First-principles data

MgGeP2 (space group I-42d) / derived from G0W0 from HSE06 / G0W0 correction to the HSE06 band gap: 0.41 eV